Calculated properties

Q: What does DFT (PBEsol) give for tetragonal Ba4BiTeSBr (I-4m2, no. 119)?
A: The cell volume V (Z = 2) is 620.8 Å³ and the volume per atom is 38.80 Å³.